Formula & Symmetry & Functional & Result \\
\hline
HgZnTe2 & P-4m2 & PBEsol & unit cell volume 248.6 Å³; number of formula units Z 2; volume per atom 31.07 Å³ \\
MnPdNiGa & I-4m2 & PBEsol & unit cell volume (8 atoms) 103.1 Å³; volume per atom 12.89 Å³ \\
ZrO(SeO3) & Pnma & r2SCAN+D4 & unit cell volume 357.1 Å³; number of atoms in the cell 24 \\
TiTaAlC & P-3m1 & PBEsol & unit cell volume 111.4 Å³; number of formula units Z 2 \\
Cu2CdO4 & I41/a & r2SCAN & unit cell volume 298.8 Å³; number of formula units Z 4 \\
CdTiO2Se & P4/mmm & PET-OMat-S (machine-learned potential) & unit cell volume (5 atoms) 80.97 Å³ \\
NbRhSb & Pnma & r2SCAN & unit cell volume (12 atoms) 213.6 Å³ \\
BaPdTe & Fdd2 & MACE-MPA-0 (machine-learned potential) & unit cell volume 732.1 Å³; number of formula units Z 8 \\
NbWIr2 & Pmmm & PBEsol & unit cell volume (4 atoms) 60.48 Å³ \\
MgCd2O3 & P-3m1 & HSEsol & unit cell volume (Z = 1) 68.82 Å³ \\
Yb2Y3P4 & R-3m & r2SCAN & unit cell volume (hexagonal axes) 678.2 Å³; number of formula units Z 3 \\
SrRu2Mn2O9 & Cmcm & PBE+U & unit cell volume (56 atoms) 778.4 Å³; volume per atom 13.90 Å³ \\
Mn3ReO6 & P1 & r2SCAN+U & unit cell volume 220.0 Å³; number of formula units Z 2 \\
CaZnAl & Imm2 & r2SCAN & unit cell volume (Z = 4) 259.0 Å³ \\
Cr4GaTlC2 & P-6m2 & LDA & unit cell volume (8 atoms) 91.78 Å³ \\
LiCaAlSb2 & Pmmm & PET-OMat-S (machine-learned potential) & unit cell volume (Z = 1) 168.0 Å³ \\
NaLaAuP & F-43m & SCAN & unit cell volume 369.4 Å³; number of atoms in the cell 16 \\
LuRuO4 & C2/c & r2SCAN & unit cell volume (24 atoms) 273.4 Å³ \\
ZnInGeAs3 & Cm & r2SCAN & unit cell volume (Z = 2) 293.5 Å³; volume per atom 24.46 Å³ \\
SbAsSe3 & P21/c & r2SCAN+rVV10 & unit cell volume (Z = 4) 552.2 Å³ \\
LaHBr & R-3m & vdW-DF-cx & unit cell volume (hexagonal axes) 429.8 Å³; number of atoms in the cell 18; volume per atom 23.88 Å³ \\
LiCa2NTe & P4/mmm & PBEsol & unit cell volume 98.73 Å³; number of formula units Z 1 \\
Cu2ZnGeS4 & Ama2 & PET-OMat-S (machine-learned potential) & unit cell volume (Z = 4) 609.7 Å³ \\
YScF6 & P21/m & r2SCAN & unit cell volume (Z = 10) 916.8 Å³ \\